| Compound | Symmetry | Theory | Theoretical single-spin-channel band gap [eV] |
|---|---|---|---|
| CoMnN2 | I-42d | HSE06 hybrid DFT | 1.76 |
| tetragonal Ruddlesden–Popper La4Ni3O10 | - | HSE06 hybrid DFT | 3.74 |
| NaO14P4Ru2 | P-1, #2 | HSE06 hybrid DFT | 3.87 |
| La2MnN3 | P1, #1 | HSE06 hybrid DFT | 1.18 |